Computed values

When chalcopyrite MgP2Si is calculated with LAK, the ρ is 2.26 g cm⁻³ and the signed distance to the hull of all other phases (positive above) is -103 meV per atom. In experiments on it, the density is 2.296 g/cm³ (chalcopyrite, X-ray).

We ran r²SCAN on CaMoSrTe4 (P2/m) and found that its ρ is 5.39 g cm⁻³, its signed distance to the hull of all other phases (positive above) is 47 meV per atom, its cohesive energy per atom is 3.87 eV/atom and its D(EF) is 0.10 per eV per atom.